| Formula | Symmetry | System | Functional | Remark | Result |
|---|---|---|---|---|---|
| CaInF3 | R3m | absolute temperature 300 K | r2SCAN meta-GGA | - | median phonon mean free path for heat conduction 20 nm; median v_g (heat carriers) 2.0 km/s; median heat-carrier lifetime 10 ps |
| GaPbO3 | P-31m | - | DFT (PBEsol) | - | lowest zone-center optical phonon frequency (negative if imaginary) 52.09 cm⁻¹ |
| AgGa4 | Imma | - | r2SCAN meta-GGA | - | unscreened Drude plasma energy 8.20 eV; lowest of the three principal unscreened plasma energies 7.49 eV; first (lowest) plasmon energy 12.76 eV; −ε′/ε″ (633 nm) 1.5; fraction of incident sunlight absorbed by an opaque specimen 15 %; T_vis of a 10 nm film 11 % |
| La3Rh2 | R-3c | - | r2SCAN meta-GGA | - | unscreened Drude plasma energy 2.47 eV; lowest of the three principal unscreened plasma energies 2.32 eV; first (lowest) plasmon energy 9.81 eV; fraction of incident sunlight absorbed by an opaque specimen 47 %; T_vis of a 10 nm film 26 %; hyperbolic spectral bandwidth Δ(ħω) 0.00 eV |
| Fe(SO4)2 | C2/m | - | r2SCAN+U+rVV10 | - | avg. Bader charge (Fe) 2.08 e; avg. Bader charge (S) 4.11 e; avg. Bader charge (O) -1.29 e |
| CaAg2SiSe4 | I222 | - | r2SCAN+rVV10 and r2SCAN | - | largest longitudinal component of the piezoelectric stress tensor in any direction 0.52 C m⁻²; highest longitudinal piezoelectric charge constant d 22.4 pC/N; largest shear component of the piezoelectric strain tensor 54.4 pC/N; magnitude of the piezoelectric charge constant under hydrostatic pressure 0.0 pC/N; maximum longitudinal g coefficient 147 mV m/N; largest electromechanical coupling k_t² 3.1 % |
| ordered Li2Te0.25S0.75 | Pm-3m | - | HSE06+D3(BJ) | - | computed widest DOS gap near the Fermi level E_F 3.368 eV; computed ε(lowest unoccupied) − ε(highest occupied) 3.368 eV |
| Fm-3m MgO(100) on a Fm-3m PbS(100) substrate | - | - | r2SCAN+rVV10 with HSE06 band edges | - | valence band offset (film relative to the substrate) -1.81 eV; conduction band offset (film relative to the substrate) 4.44 eV |
| SrAg5Te4 | Immm | - | r2SCAN+rVV10 | - | perceptual lightness L* 58; a* 1; yellowness (b*) -7; colour coordinate C* (CIELAB) 7 |
| Ca2Ga1.5Al0.5O5 | Ima2 | random alloy | r2SCAN meta-GGA | - | V/N 11.9 Å³ per atom |
| Al5As4Sb | I-4m2 | - | HSE06 hybrid DFT | - | computed bandgap energy 1.77 eV |
| MnSiN2 | P4_12_12 | - | r2SCAN meta-GGA | without scattering by spins | phononic thermal conductivity κ_ph parallel to the crystallographic a axis at room temperature from the BTE at the r2SCAN level 16.33 W/m-K; lattice thermal conductivity along the b axis at room temperature (BTE, r2SCAN) 16.33 W/m-K; r2SCAN BTE lattice thermal conductivity along c at room temperature 20.24 W/m-K; direction-averaged phonon thermal conductivity of the isotopically pure crystal at room temperature from the Boltzmann transport equation with r2SCAN 17.66 W/m-K; lattice thermal conductivity along the most conductive direction at room temperature (BTE, r2SCAN) 20.24 W/m-K |
| Sc5Ga3 | P6_3/mcm | - | r2SCAN meta-GGA | - | g(E_F) 1.06 per eV per atom |
| CaPdSn | P4/nmm | - | DFT (PBEsol) | - | lowest zone-center optical phonon frequency (negative if imaginary) 44.54 cm⁻¹ |
| La2Pd3GaSn4 | P-4m2 | - | r2SCAN meta-GGA | - | V/N 22.9 Å³ per atom |
| BiMgO(AsO4) | P-1 | - | r2SCAN meta-GGA | - | hull distance 0.0 meV per atom; E_coh 4.50 eV/atom; mass density 6.07 g cm⁻³; formation energy per atom including spin-orbit coupling -1.814 eV/atom |